Computed values

K4Ni(N3)6·2H2O in P-1 / DFT-r2SCAN / m*_DOS (electrons): 15 mₑ / effective density of states for electrons at T = 300 K: 1.4e+21 per cm³ / ΔE to next CB (same spin): 0.02 eV / valence-band hole effective mass: 20 mₑ / valence-band density-of-states effective mass: 9.0 mₑ / VB effective density of states at 300 K: 6.7e+20 per cm³
ZnSnTeO6 in P321 / DFT-r2SCAN / m*_DOS (electrons): 0.27 mₑ / effective density of states for electrons at T = 300 K: 3.5e+18 per cm³ / energy of the next conduction band above the lowest one: 2.45 eV / valence-band hole effective mass: 5.3 mₑ / valence-band density-of-states effective mass: 7.3 mₑ / VB effective density of states at 300 K: 5e+20 per cm³
PbBiO₅As in C2/m, No. 12 / DFT-r2SCAN / m*_DOS (electrons): 0.64 mₑ / effective density of states for electrons at T = 300 K: 1.3e+19 per cm³ / energy of the next conduction band above the lowest one: 0.50 eV / valence-band hole effective mass: 2.4 mₑ / valence-band density-of-states effective mass: 4.7 mₑ / VB effective density of states at 300 K: 2.5e+20 per cm³
AgMoSbO6 in P-31c / DFT-r2SCAN / m*_DOS (electrons): 1.1 mₑ / effective density of states for electrons at T = 300 K: 3e+19 per cm³ / energy of the next conduction band above the lowest one: 0.00 eV / valence-band hole effective mass: 1.7 mₑ / valence-band density-of-states effective mass: 3.4 mₑ / VB effective density of states at 300 K: 1.6e+20 per cm³
zinc iron fluoride (ZnFe₂F₆) in P4₂/mnm, No. 136 / r2SCAN+U / m*_DOS (electrons): 0.50 mₑ / effective density of states for electrons at T = 300 K: 8.9e+18 per cm³ / ΔE to next CB (same spin): 0.99 eV / valence-band hole effective mass: 19 mₑ / valence-band density-of-states effective mass: 14 mₑ / VB effective density of states at 300 K: 1.3e+21 per cm³
TlLi₂SbCl₆ in R3̄, No. 148 / r2SCAN+rVV10 / m*_DOS (electrons): 1.8 mₑ / effective density of states for electrons at T = 300 K: 6.3e+19 per cm³ / energy of the next conduction band above the lowest one: 0.13 eV / valence-band hole effective mass: 0.83 mₑ / valence-band density-of-states effective mass: 0.81 mₑ / VB effective density of states at 300 K: 1.8e+19 per cm³
tilasite (CaMgAsO₄F) / DFT-r2SCAN / m*_DOS (electrons): 0.50 mₑ / effective density of states for electrons at T = 300 K: 8.7e+18 per cm³ / energy of the next conduction band above the lowest one: 1.47 eV / valence-band hole effective mass: 6.1 mₑ / valence-band density-of-states effective mass: 6.1 mₑ / VB effective density of states at 300 K: 3.8e+20 per cm³
sodium cadmium rhodium fluoride (Na₂CdRhF₈) in Cmmm, No. 65 / DFT-r2SCAN / m*_DOS (electrons): 28 mₑ / effective density of states for electrons at T = 300 K: 3.7e+21 per cm³ / ΔE to next CB (same spin): 2.12 eV / valence-band density-of-states effective mass: 21 mₑ / VB effective density of states at 300 K: 2.4e+21 per cm³ / energy separation to the next valence band of the same spin: 0.03 eV
rubidium neptunium vanadium sulfide (Rb₃Np₃VS₈) in R3̄m, No. 166 / r2SCAN+rVV10 / m*_DOS (electrons): 4.1 mₑ / effective density of states for electrons at T = 300 K: 2.1e+20 per cm³ / ΔE to next CB (same spin): 0.00 eV / absolute energy difference between the majority- and minority-spin conduction band edges: 0.90 eV / valence-band hole effective mass: 5.6 mₑ / valence-band density-of-states effective mass: 5.3 mₑ
Mo₆HfErRb₅O₂₄ in R3̄c, No. 167 / DFT-r2SCAN / m*_DOS (electrons): 6.2 mₑ / effective density of states for electrons at T = 300 K: 3.8e+20 per cm³ / energy of the next conduction band above the lowest one: 0.00 eV / valence-band hole effective mass: 13 mₑ / valence-band density-of-states effective mass: 16 mₑ / VB effective density of states at 300 K: 1.6e+21 per cm³
V₂SrTeO₈ in C2/m, No. 12 / DFT-r2SCAN / m*_DOS (electrons): 1.5 mₑ / effective density of states for electrons at T = 300 K: 4.6e+19 per cm³ / energy of the next conduction band above the lowest one: 0.40 eV / valence-band hole effective mass: 3.4 mₑ / valence-band density-of-states effective mass: 4.0 mₑ / VB effective density of states at 300 K: 2e+20 per cm³
C₁₂H₁₇NO₄ in C2/c, No. 15 / r2SCAN+rVV10 / m*_DOS (electrons): 14 mₑ / effective density of states for electrons at T = 300 K: 1.3e+21 per cm³ / energy of the next conduction band above the lowest one: 0.00 eV / valence-band hole effective mass: 27 mₑ / valence-band density-of-states effective mass: 21 mₑ / VB effective density of states at 300 K: 2.3e+21 per cm³